formula, theory, remark, result
film of V₃Sb on O-terminated diamond(111), r²SCAN with HSE06 band edges, this method failed its lab check, Schottky barrier to the conduction band 3.34 eV; Schottky barrier to the valence band 1.96 eV
hafnium diboride (11-20)/tungsten trioxide (001) interface, r²SCAN+rVV10 with HSE06 band edges, this method failed a lab check: a barrier's change between two metals on one substrate, Schottky barrier to the conduction band -0.97 eV; Schottky barrier to the valence band 2.64 eV
film of Ni₅Ga₃ on diamond(110), r²SCAN with HSE06 band edges, this method failed its lab check, Schottky barrier to the conduction band 4.17 eV; Schottky barrier to the valence band 1.12 eV
α-FeSi2 on InAs(001), r²SCAN with HSE06 band edges, this method failed a lab check: a barrier's change between two contacts on one III–V crystal; this method failed a lab check: a barrier's change between two nitrides or other such compounds on Si or Ge, Schottky barrier to the conduction band -0.43 eV; Schottky barrier to the valence band 0.68 eV
monolayer WSSe (Se side down) on Fe(100), r²SCAN+rVV10 with HSE06 band edges, "this method failed a lab check: a barrier's change between two contacts, against spectra", Schottky barrier to the conduction band 0.643 eV; Schottky barrier to the valence band 1.287 eV
NbGa₃(101)/magnesium carbonate (10-14) interface, r²SCAN+rVV10 with HSE06 band edges, this method failed a lab check: a barrier's change between two metals on one substrate, Schottky barrier to the conduction band 2.38 eV; Schottky barrier to the valence band 4.77 eV
chromium(110)/yttrium orthovanadate (100) (zircon structure), r²SCAN+rVV10 with HSE06 band edges, -, Schottky barrier to the conduction band 0.438 eV
film of divanadium hydride on InGaAs₂(001), r²SCAN with HSE06 band edges, this method failed its lab check, Schottky barrier to the conduction band -0.10 eV; Schottky barrier to the valence band 0.61 eV
"film of Rh₂Si on silicon(111), with Al segregated at the interface", r²SCAN with HSE06 band edges, this method failed its lab check, Schottky barrier to the conduction band 0.63 eV; Schottky barrier to the valence band 0.49 eV
tungsten mononitride (10-12)/Gd₃GaO₆(110) interface, r²SCAN+rVV10 with HSE06 band edges, this method failed a lab check: a barrier's change between two metals on one substrate; 4f levels left out, Schottky barrier to the conduction band 2.01 eV; Schottky barrier to the valence band 3.31 eV
lead(111)/lanthanum aluminate (11−20) (rhombohedral perovskite structure), r²SCAN+rVV10 with HSE06 band edges, -, Schottky barrier to the conduction band 1.49 eV
film of VZn₃ on 4H-SiC(0001), r²SCAN with HSE06 band edges, this method failed its lab check, Schottky barrier to the conduction band 1.38 eV; Schottky barrier to the valence band 1.76 eV
interface between hafnium oxide and indium antimonide, r²SCAN with hybrid band edges, a learned potential made the glass; this method failed its lab check, electron barrier height 3.349 eV; hole barrier height 2.868 eV
ScPt3 on c-BN(001), r²SCAN with HSE06 band edges, this method failed its lab check, Schottky barrier to the conduction band 3.22 eV; Schottky barrier to the valence band 2.56 eV
strontium(10-11)/AlGaAs₂(100) [zincblende (110)] interface, r²SCAN+rVV10 with HSE06 band edges, this method failed a lab check: a barrier's change between two metals on one substrate, Schottky barrier to the conduction band 1.03 eV; Schottky barrier to the valence band 0.716 eV